Simulation summary

At the r²SCAN+rVV10 level, AlTe (P63/mmc, #194) (at 600 K) shows a lattice contribution to the thermal conductivity of 7.4 W/m-K, a κ_L (isotopically pure) of 7.8 W/m-K, a phonon thermal conductivity κ_ph in grains of size 100 nm of 4.5 W/m-K, a lattice thermal diffusivity (D_lat) of 5.7 mm²/s, a C_V/V of 1.29 MJ/(m³ K) and a C_v-weighted anharmonic phonon linewidth as % of frequency of 1.4.
At the r²SCAN level, BaCuGaGe2 (I-4m2, #119) shows a (ρλ)_max (worst transport axis) of 44.1 ×10⁻¹⁶ Ω m².
At the r²SCAN+U level, Li4CoGeO6 (C2, #5) shows an energy above the ground-state hull of 0.0 meV atom⁻¹ and a mass density of 4.31 g cm⁻³.
At the r²SCAN+rVV10 level, C11H15BO3 (P-1) shows a m_h at 2° to [001] of 2.0 m0, a m_h* (7° from a*) of 4.5 m0 and a hole mass 2° off the (010) normal of 13 m0.
At the r²SCAN+rVV10 with HSE06 band edges level, the tetragonal AlInP2(100) [zincblende (110)]/tetragonal AlGaAs2(112) [zincblende (110)] heterojunction, lattice match 4 (remark: not checked against measurements) shows a valence band offset ΔE_v (positive if lower in AlGaAs2) of -0.43 eV and a conduction band offset ΔE_c (positive if lower in AlGaAs2) of 0.00 eV.
According to r²SCAN, VRuIr (Cmcm, #63) has an electronic DOS at the Fermi energy of 0.99 per eV per atom.
At the r²SCAN+rVV10 shifted to the HSE06 gap level, RbTaH2Cl8 (P-1, #2) shows a long-wavelength refractive index of 1.80, an optical dielectric constant of 3.24, an index of refraction at 589 nm of 1.86, a long-wavelength refractive-index anisotropy of 0.056, a birefringence (λ = 589 nm) of 0.059 and an Abbe number V_d of 19.
According to r²SCAN, CuMgP4O12 (C2/c, #15) has an n-type DOS effective mass of 17 m0, an effective DOS N_c (T = 300 K) of 1.7e+21 cm^-3, an energy separation to the next conduction band of the same spin of 0.00 eV, an energy separation to the opposite-spin conduction band minimum of 3.76 eV, a m_h* of 9.3 m0 and a hole density-of-states effective mass of 5.7 m0.
At the r²SCAN level, maleevite (BaSi2B2O8) (at 600 K) shows a lattice contribution to the thermal conductivity of 2.8 W/m-K, a κ_L (isotopically pure) of 2.8 W/m-K, a phonon thermal conductivity κ_ph in grains of size 100 nm of 2.4 W/m-K, a lattice thermal diffusivity (D_lat) of 0.94 mm²/s, a C_V/V of 2.95 MJ/(m³ K) and a C_v-weighted anharmonic phonon linewidth as % of frequency of 2.6.
According to GGA-PBEsol, ordered CoIn0.2Al0.8 (P4/mmm, #123) has a calculated bandgap of 0.0 eV.
According to r²SCAN, Na3Ca2AuO6 (C2/m, #12) has an effective mass of electrons at an angle of 6° to [101] of 0.93 m0, an effective mass of electrons along the crystallographic b axis of 2.2 m0 and an effective mass of electrons at an angle of 7° to [10−1] of 11 m0.
According to BEEF-vdW, KIBr2 (P63/mmc) has a hole effective mass m_h* harmonically averaged over directions of 2.180 m0, a C11 of 8.97 GPa, a C12 of 5.83 GPa, a C13 of 9.54 GPa and a C33 of 26.73 GPa.
At the r²SCAN level, Mg6Rh5Zn (Immm, #71) shows a bare intraband plasma frequency ħω_p of 4.79 eV, a lowest bare plasma energy over all polarisations of 4.49 eV, a lowest-energy plasmon of 14.85 eV, a localized surface plasmon resonance quality factor −ε_1/ε_2 at 633 nm of 0.53, a percentage of solar radiation absorbed by an opaque slab of 35 % and a visible light transmission (VLT) through a 10 nm film of 28 %.
At the r²SCAN+rVV10 with HSE06 band edges level, the orthorhombic ZrSi2(021)/tetragonal Nd2O2Te(103) interface (remark: this method failed a lab check: a barrier's change between two metals on one substrate; 4f levels left out) shows an electron injection barrier of 1.02 eV and a hole injection barrier of 1.15 eV.
According to r²SCAN, Mn3Co2 (R-3m) has a G of 79.3 GPa, a Young's modulus of elasticity of 196 GPa, a Poisson's ratio σ of 0.24, a mass density of 7.61 g cm⁻³, a bulk modulus B of 123 GPa and a universal anisotropic index of 1.7.
At the r²SCAN level, AgAu5Zn8 (I-4) shows a bandwidth of hyperbolic dispersion of 0.00 eV and an interband ε_2 averaged over 800–2500 nm of 70.
At the r²SCAN level, Sc3GaN (Pm-3m) shows a G of 94.9 GPa, a Young's modulus of elasticity of 225 GPa, a Poisson's ratio σ of 0.18, a mass density of 4.35 g cm⁻³, a bulk modulus B of 119 GPa and a universal anisotropic index of 0.02.
At the r²SCAN+rVV10 level, Ge16Sb20Se64 glass (remark: a learned potential made the glass; this method failed its lab check; its conductivities tend to be low) shows an Allen-Feldman thermal conductivity at 100 K of 0.133 W/m-K, an Allen-Feldman thermal conductivity at 150 K of 0.141 W/m-K, an Allen-Feldman thermal conductivity at 200 K of 0.145 W/m-K, an Allen-Feldman thermal conductivity at 250 K of 0.147 W/m-K, an Allen-Feldman thermal conductivity at 400 K of 0.149 W/m-K and an Allen-Feldman thermal conductivity at 500 K of 0.150 W/m-K.
At the EAM (force field) level, FeNi8Au2 (C2/m, #12) shows a volume per atom of 12 Å³ per atom.
At the r²SCAN level, V3WP4O20 (P2, #3) shows a net magnetization of 0.0 Bohr magnetons per atom.
At the MACE-MPA-0 (machine-learned potential) level, Li2InAlSe2S2 (C2, #5) shows a volume per atom of 23 Å³ per atom.
According to r²SCAN shifted to the HSE06 gap + SOC, Tl2Ca2USe6 (C2/m, #12) has a calculated E_onset − E_g of 0.21 eV, a direct absorption onset at α = 10 μm⁻¹ of 2.48 eV, a direct-transition absorption coefficient α(589 nm) of 2.3 per μm and a maximum theoretical PV efficiency for a 0.5-micrometer-thick absorber (direct absorption only) of 21.0 %.
According to r²SCAN shifted to the HSE06 gap, LiZnPdF6 (P42nm, #102) has a long-wavelength refractive index of 1.71, an optical dielectric constant of 2.91, an index of refraction at 589 nm of 1.76, a long-wavelength refractive-index anisotropy of 0.019, a birefringence (λ = 589 nm) of 0.009 and a direct absorption onset at α = 1 μm⁻¹ of 2.41 eV.
At the r²SCAN+rVV10 level, Ba2YAlS5 (Cmc21, #36) shows an elastic stiffness constant C44 of 19.3 GPa, an elastic stiffness constant C55 of 39.8 GPa and an elastic stiffness constant C66 of 32.0 GPa.
According to r²SCAN, Au2AgIn (I-4m2, #119) has an interband part of Im ε(ω) at a photon energy of 0.5 eV of 57, an interband part of Im ε(ω) at a photon energy of 0.75 eV of 46, an interband part of Im ε(ω) at a photon energy of 1 eV of 58, an interband part of Im ε(ω) at a photon energy of 1.25 eV of 25, an interband part of Im ε(ω) at a photon energy of 1.5 eV of 17 and an interband part of Im ε(ω) at a photon energy of 2 eV of 13.
According to r²SCAN+rVV10, MgCd4S5 (R3m) has a band gap pressure coefficient of 36.2 meV/GPa, a calculated change in band gap per unit volumetric strain of -2.26 eV, a calculated dE_g^dir/d ln V of -2.26 eV and a bulk modulus B of 62.5 GPa.
At the r²SCAN with HSE06 band edges level, Al on Si's site in SrAg2SiS4 (I222) (in the growth that favours it most) shows a defect formation energy E^f for a mid-gap Fermi level of -0.78 eV.
At the r²SCAN level, MgNiSn3 (C2/m, #12) shows a PDOS(E_F) of nickel 3d orbitals per eV per atom of Ni of 0.34, a PDOS(E_F) of tin 5s orbitals per eV per atom of Sn of 0.071 and a PDOS(E_F) of tin 5p orbitals per eV per atom of Sn of 0.36.
According to r²SCAN+rVV10, the monoclinic Ni3Sn4(001)/orthorhombic BaTiO3(100) interface has a minimum atom–atom distance between film and substrate of 1.93 Å and an interface dipole (ID) of 0.17 eV.
According to Kwant, on bands from HSE06 with spin-orbit coupling, Mg2SnSiN4 (Pmn21) (plane: (1 0 0), donors: 10, acceptors: 10, bias: 0.6, permittivity: 11.3) (remark: or less, with a chosen permittivity of 11.3) has a peak forward tunneling current density of -6 log₁₀ of A/cm².
At the PBEsol + SOC level, LuAgSn (P-62m, #189) shows an ω_p of 2.0 eV, an rms electron speed at E_F of 0.47 ×10⁶ m/s, a N(E_F) for both spins of 0.15 per eV per atom, a λ_ep of 0.12, a transport EPC parameter of 0.13 and a phonon energy at 50% of the integrated transport EPC strength λ_tr of 10 meV.
At the GGA-PBEsol level, Ti2GaAl4Ge (C2/m, #12) shows a mass density of 4.66 g cm⁻³, an E_compound − E_competing phases of -8 meV atom⁻¹ and an electronic DOS g(E_F) of 0.28 per eV per atom.